Task: estimate the r2SCAN meta-GGA result for Na$_{3}$Pu$_{2}$S$_{6}$Y (C2/m).
Answer: volume of the conventional unit cell (24 atoms) 563.5 Å³ and volume per atom 23.48 Å³

Task: estimate the r2SCAN meta-GGA result for Al$_{9}$N$_{10}$Sc (P3m1).
Answer: volume of the conventional unit cell 212.4 Å³, number of formula units Z 1 and volume per atom 10.62 Å³

Q: What does GGA-PBEsol give for RuTa (P4/nmm)?
A: The volume of the conventional unit cell (Z = 2) is 62.81 Å³ and the volume per atom is 15.70 Å³.

Task: estimate the r2SCAN+rVV10 result for CuPI5 (P-42m).
Answer: volume of the conventional unit cell 282.4 Å³ and number of formula units Z 1

Q: What does SevenNet-l3i5 (machine-learned potential) give for CdSeTeZn (Pmm2)?
A: The volume of the conventional unit cell is 118.3 Å³ and the number of atoms in the cell is 4.

Q: What does r2SCAN meta-GGA give for Ac$_{2}$CuRbSe$_{3}$Te (Cmcm)?
A: The volume of the conventional unit cell is 1067 Å³ and the number of atoms in the cell is 32.

Task: estimate the PBE+U result for K4Zr3V2O12 (P-3m1).
Answer: volume of the conventional unit cell 296.5 Å³, number of atoms in the cell 21 and volume per atom 14.12 Å³

Q: What does HSE06 hybrid DFT give for RaSeSrTe (R3m)?
A: The volume of the conventional unit cell (hexagonal axes, 12 atoms) is 463.0 Å³.

Q: What does r2SCAN+rVV10 give for VPtSe4 (P-3m1)?
A: The volume of the conventional unit cell is 125.9 Å³ and the number of formula units Z is 1.

Task: estimate the SevenNet-0 (machine-learned potential) result for GeO$_{3}$Sn (Amm2).
Answer: volume of the conventional unit cell (Z = 2) 140.5 Å³ and volume per atom 14.05 Å³

Task: estimate the r2SCAN meta-GGA result for Ir$_{2}$Pt$_{2}$Si$_{4}$Sr (P4$_{2}$mc).
Answer: volume of the conventional unit cell 297.0 Å³ and number of atoms in the cell 18

Q: What does PET-MAD-S 1.6 (machine-learned potential) give for HfSn2TiS8 (C2/m)?
A: The volume of the conventional unit cell is 544.3 Å³, the number of formula units Z is 2 and the volume per atom is 22.68 Å³.